Calculated properties

Compound & Symmetry & System & Theory & Remark & Result \\
\hline
monoclinic CuGaMoO$_5$ & C2/m, No. 12 & - & r²SCAN & - & density ρ 4.63 g/cm^3; energy relative to competing phases 89 meV per atom; cohesive energy per atom 5.03 eV per atom \\
orthorhombic Y$_2$GaGe & Amm2, No. 38 & - & r²SCAN & - & Ga–Ge nearest-neighbor distance 2.60 Å; Y–Ga nearest-neighbor distance 3.01 Å; Y–Ge nearest-neighbor distance 3.02 Å \\
orthorhombic GeZr$_3$C$_3$Sn & Pmm2, No. 25 & - & rVV10 & - & softest optical mode frequency at q = 0 (negative if unstable) 37.11 cm-1 \\
monoclinic La$_2$PdPtCu & P2$_1$/m, No. 11 & - & r²SCAN & - & DOS at the Fermi level 0.57 per eV per atom \\
Cu2Al2Te3S & C2 & Al vacancy, in the growth that favours it most & r²SCAN+rVV10 with HSE06 band edges & further charges may be stable & E$_{form}$ at the VBM (q = -2) 3.79 eV; E$_{form}$ at the VBM (q = -3) 4.72 eV \\
cubic Cd$_4$TeSe$_3$ & P$\bar{4}$3m, No. 215 & (110) surface, top layer Cd$_2$TeSe, then Cd$_2$Se$_2$, from the bulk band edges & HSE06 & - & E$_{vac}$ − E$_{VBM}$ 6.14 eV \\
ZrTiPd2 & P4/mmm & (110) surface, 6.5 Å film & PBEsol & - & surface energy per unit area 1.71 J m-2 \\
trigonal PbCdUO$_6$ & P312, No. 149 & - & r²SCAN & - & net spin moment 0.00 μ_B/atom \\
vanadium aluminum carbide MAX phase & P6$_3$/mmc, No. 194 & vanadium-site W, substitution level 1/16 & r²SCAN & - & substitution energy 0.90 eV \\
monoclinic Rb$_2$NaUTe$_4$ & P2/m, No. 10 & - & r²SCAN+rVV10 & - & magnitude of the spin contribution to the uranium magnetic moment in the presence of SOC 1.55 μ_B \\
AgScSbS4 & Imma & - & r²SCAN & - & ΔE$_f$ -0.91 eV per atom \\
CoSO4 & P3121 & - & r²SCAN+U shifted to the HSE06 gap & - & absorption threshold for vertical transitions at α = 1 μm⁻¹ 5.20 eV; theoretical energy difference ΔE (absorption onset minus band gap) 0.03 eV; absorption threshold for vertical transitions at α = 10 μm⁻¹ 6.21 eV; direct absorption coefficient at 589 nm 0.00 per μm; ideal solar cell efficiency for a 0.5 μm thick absorber with direct absorption only 0.0 % \\